Simulation summary

When Na2HgSnS4 (I-4, #82) is calculated with HSEsol, the calculated smallest valence-to-conduction band separation at the same k-point is 2.59 eV, the calculated band gap including spin-orbit coupling is 2.58 eV, the density is 3.89 g/cm^3 and the E_compound − E_competing phases is 27 meV/atom. When Na3TmCl6 (R-3) is calculated with DFT-HSE06 (remark: 4f levels left out), the calculated smallest valence-to-conduction band separation at the same k-point is 7.00 eV. We ran DFT-HSE06 on Na3Cr3SiS8 (R-3m, #166) and found that its calculated smallest valence-to-conduction band separation at the same k-point is 2.22 eV. When PoCO3 (R3m, #160) is calculated with DFT-HSE06, the calculated smallest valence-to-conduction band separation at the same k-point is 2.09 eV. We ran DFT-HSE06 on AgCuPO4 (I-4) and found that its calculated smallest valence-to-conduction band separation at the same k-point is 2.72 eV. When (NH4)2Mn(H2P2O7)2·2H2O (P-1) is calculated with DFT-HSE06, the calculated smallest valence-to-conduction band separation at the same k-point is 5.23 eV. We ran DFT-HSE06 on LiHg2AlO4 (P2/c, #13) and found that its calculated smallest valence-to-conduction band separation at the same k-point is 3.54 eV. We ran DFT-HSE06 on TlZnSbCl6 (P312, #149) and found that its calculated smallest valence-to-conduction band separation at the same k-point is 3.83 eV, its calculated band gap including spin-orbit coupling is 3.56 eV and its calculated minimum direct band gap with spin-orbit coupling is 3.71 eV.